Crystal; Symmetry; System; Theory; Remark; Result
AgInTe2; I-42d; self-trapped hole; r2SCAN+rVV10; no self-trapped carrier was found; trapping energy 0.00 eV
KTbS2; R-3m; self-trapped electron; r2SCAN+rVV10; no self-trapped carrier was found; trapping energy 0.00 eV
Ba4Zr3O10; I4/mmm; self-trapped hole; DFT (r2SCAN); -; "trapping energy 0.51 eV; level above valence band 1.55 eV; distortion energy 1.04 eV; hopping barrier 0.10 eV"
AgAuF4; I4/mcm; self-trapped electron; DFT (r2SCAN); -; "trapping energy 0.30 eV; level below conduction band 0.76 eV; distortion energy 0.46 eV; hopping barrier 0.18 eV"
HfSe3; P21/m; self-trapped hole; r2SCAN+rVV10; no self-trapped carrier was found; trapping energy 0.00 eV
BaPdTe; I41md; self-trapped hole; r2SCAN+rVV10; no self-trapped carrier was found; trapping energy 0.00 eV
BaGeTeO6; P-6c2; self-trapped electron; DFT (r2SCAN); -; "trapping energy 0.46 eV; level below conduction band 1.95 eV; distortion energy 1.49 eV; hopping barrier 0.41 eV"
half-Heusler HfCoSb; F-43m; self-trapped hole; DFT (r2SCAN); no self-trapped carrier was found; trapping energy 0.00 eV
ordered Mg0.5Zn0.5Se; Pna21; self-trapped hole; r2SCAN+rVV10; no self-trapped carrier was found; trapping energy 0.00 eV
Y2Mo4O15; P21/c; self-trapped hole; DFT (r2SCAN); -; "trapping energy 0.76 eV; level above valence band 2.01 eV; distortion energy 1.25 eV; hopping barrier 0.45 eV"
AgBS2; R3c; self-trapped hole; DFT (r2SCAN); no self-trapped carrier was found; trapping energy 0.00 eV
Ba2LaBiO6; C2/m; self-trapped electron; DFT (r2SCAN); -; "trapping energy 0.39 eV; level below conduction band 1.39 eV; distortion energy 1.00 eV"
Mg2CdSeS2; Cmc21; self-trapped hole; r2SCAN+rVV10; -; "trapping energy 0.27 eV; level above valence band 1.32 eV; distortion energy 1.05 eV; hopping barrier 0.10 eV"
CaCuSF; P4/nmm; self-trapped electron; DFT (r2SCAN); no self-trapped carrier was found; trapping energy 0.00 eV
CaIn2F8; C2/m; self-trapped hole; DFT (r2SCAN); -; "trapping energy 1.89 eV; level above valence band 4.62 eV; distortion energy 2.73 eV"
BaAgSb; P63/mmc; self-trapped electron; r2SCAN+rVV10; no self-trapped carrier was found; trapping energy 0.00 eV
orthorhombic Sc2Mo3O12; -; self-trapped electron; DFT (r2SCAN); -; "trapping energy 0.59 eV; level below conduction band 1.67 eV; distortion energy 1.08 eV; hopping barrier 0.20 eV"
Dy(IO3)3; P21/c; self-trapped electron; DFT (r2SCAN); -; "trapping energy 1.29 eV; level below conduction band 3.23 eV; distortion energy 1.94 eV; hopping barrier 0.74 eV"
BaLaAuTeSe2; Cmcm; self-trapped hole; r2SCAN+rVV10; no self-trapped carrier was found; trapping energy 0.00 eV
haidingerite (CaHAsO4·H2O); -; self-trapped electron; r2SCAN+rVV10; -; "trapping energy 1.30 eV; level below conduction band 4.06 eV; distortion energy 2.76 eV; hopping barrier 1.30 eV"
HfNb3O6; R-3; self-trapped electron; DFT (r2SCAN); the carrier may be free; "trapping energy 0.27 eV; level below conduction band 0.60 eV; distortion energy 0.33 eV"
BaSr2MgSi2O8; P-3m1; self-trapped hole; DFT (r2SCAN); -; "trapping energy 0.92 eV; level above valence band 2.52 eV; distortion energy 1.60 eV; hopping barrier 0.11 eV"
BaHf(PO4)2; C2/m; self-trapped hole; DFT (r2SCAN); -; "trapping energy 1.20 eV; level above valence band 2.85 eV; distortion energy 1.65 eV; hopping barrier 0.39 eV"
Nb2Ir2GaSb; I-42d; self-trapped electron; DFT (r2SCAN); no self-trapped carrier was found; trapping energy 0.00 eV
C15H10CdO6; P2/c; self-trapped electron; r2SCAN+rVV10; no self-trapped carrier was found; trapping energy 0.00 eV
K2NiF4-type Ba2SnO4; -; self-trapped hole; DFT (r2SCAN); -; "trapping energy 0.44 eV; level above valence band 1.43 eV; distortion energy 0.99 eV"
Al2O3; Pna21; self-trapped electron; DFT (r2SCAN); no self-trapped carrier was found; trapping energy 0.00 eV
strontianite (SrCO3); -; self-trapped electron; DFT (r2SCAN); -; "trapping energy 1.21 eV; level below conduction band 3.71 eV; distortion energy 2.50 eV; hopping barrier 0.94 eV"
Sr6YAl(BO3)6; R-3; self-trapped electron; DFT (r2SCAN); -; "trapping energy 1.00 eV; level below conduction band 3.23 eV; distortion energy 2.23 eV; hopping barrier 0.75 eV"
CdIn4P4Se; R3m; self-trapped hole; r2SCAN+rVV10; no self-trapped carrier was found; trapping energy 0.00 eV
Ca5Al2P6; Pbam; self-trapped electron; DFT (r2SCAN); -; "trapping energy 0.14 eV; level below conduction band 0.77 eV; distortion energy 0.63 eV"
TiSnO4; I41md; self-trapped hole; DFT (r2SCAN); -; "trapping energy 0.21 eV; level above valence band 1.16 eV; distortion energy 0.95 eV; hopping barrier 0.15 eV"